Computed values

Calculations on MgTi (space group No. 129) with r²SCAN yield a lowest zone-center optical phonon frequency (negative if imaginary) of 132.1 1/cm.
Calculations on orthorhombic SiS2 (space group No. 72) with LDA (remark: doubtful: it relaxed to a cell whose proportions differ from the given one's by over 8%) yield a lowest zone-center optical phonon frequency (negative if imaginary) of 80.69 1/cm.
With HSE06, we obtain for ordered Ge0.625Si0.375 (space group No. 160) (-1.2% uniaxial deformation along [11-20]) a lowest zone-center optical phonon frequency (negative if imaginary) of 62.80 1/cm.
With PBEsol+D3(BJ), we obtain for ordered Mg1.75Zn0.25Ge (space group No. 215) a lowest zone-center optical phonon frequency (negative if imaginary) of 90.39 1/cm.